We ran HSE06 on AuAg3 (I4/mmm, #139) (-2% isotropic strain within the (001) plane) and found that its calculated band-gap energy is 0.00 eV. We ran r²SCAN on HfZr2NiPd3As4 (Pm, #6) and found that its C11 is 181 GPa, its C12 is 102 GPa, its C13 is 91.1 GPa, its C22 is 212 GPa, its C23 is 110 GPa and its C33 is 239 GPa. When CdZnS2 (R3m, #160) is calculated with mBJ, the direction-averaged hole mass mh (harmonic mean) is 0.604 m_e. When La2NiSb2 (P6_3/mmc, #194) is calculated with r2SCAN+rVV10, the La 5d electron count per atom (filled states) is 2.1, the La 4f electron count per atom (filled states) is 0.2, the EF-referenced center of mass of the occupied La 4f partial DOS is -1.44 eV, the Ni 3d electron count per atom (filled states) is 9.0, the EF-referenced center of mass of the occupied Ni 3d partial DOS is -1.30 eV and the Sb 5s electron count per atom (filled states) is 1.5. We ran r2SCAN+rVV10 on HoS (100) (Fm-3m)/SrBi2Ta2O9 (100) (Cmc2_1) (remark: this method failed a lab check: work of separation) and found that its ideal work of separation is 2.71 J/m2. We ran r²SCAN on Li3Ac2InPb4 (P-4m2) and found that its In 5p electron count per atom (filled states) is 2.0, its EF-referenced center of mass of the occupied In 5p partial DOS is -3.35 eV, its Pb 6s electron count per atom (filled states) is 1.5, its EF-referenced center of mass of the occupied Pb 6s partial DOS is -8.82 eV, its Pb 6p electron count per atom (filled states) is 3.0 and its EF-referenced center of mass of the occupied Pb 6p partial DOS is -2.14 eV. We ran PBEsol on Mg3Ga3Si2TaO14 (P321) and found that its softest optical mode frequency at q = 0 (negative if unstable) is -147.5 cm^-1, its ε∞ (isotropic average) is 3.604, its zero-frequency electronic refractive index (directional average) is 1.898 and its birefringence n∥ − n⊥ relative to the optic axis is 0.095. We ran r²SCAN on Sr2Fe2Ge2C (C2/m, #12) and found that its atomic volume is 19.7 Å3/atom.